Simulation summary

Compound, Symmetry, System, Functional, Remark, Result
Pd12In3Sb, P4/mmm, -, r2SCAN, -, unscreened Drude plasma energy 3.65 eV; minimum unscreened plasma energy over polarizations 3.10 eV; negative of the ratio of the real to the imaginary part of the permittivity at 633 nm 0.28; solar absorptance of an opaque sample 36 %; visible light transmission (VLT) through a 10 nm film 17 %; width of the hyperbolic region 0.00 eV
tetragonal TmPO₄, I4₁/amd, -, HSE06, -, NAC-corrected ω_max at Γ 1211 1/cm
BaCa3O4, P63/mmc, -, r2SCAN, -, direction-averaged hole mass mh (harmonic mean) 0.734 m₀
monoclinic In₃BN₂As₂, Cm, lattice fixed to that of Ga₃BN₂As₂, PET-MAD-S 1.6 (machine-learned potential), without LO-TO splitting, highest Γ-point phonon frequency 1010 1/cm
tetragonal SnS, P4/m, -, r²SCAN+rVV10, -, E(VB) − E(VB−1) 0.42 eV
monoclinic ZrSe₃, P2₁/m, at 300 kelvin, r²SCAN+rVV10, -, "median group velocity of heat-carrying phonons along the direction of highest thermal conductivity 2.0 km s⁻¹; median τph (heat carriers, highest-κ direction) 13 ps"
YAgCuTe3, P21/m, -, r²SCAN+rVV10, -, volume-normalised absorption cross-section of a small spherical particle in water over 400–700 nm 8.6 μm²/μm³; volume-normalised absorption cross-section of a small spherical particle in water over 700–1350 nm 7.4 μm²/μm³
cubic NbFeNiAl, F4̄3m, -, r2SCAN, -, avg. Bader vol. (Nb) 13.6 Å^3; avg. Bader vol. (Fe) 16.1 Å^3; avg. Bader vol. (Ni) 15.6 Å^3; avg. Bader vol. (Al) 7.7 Å^3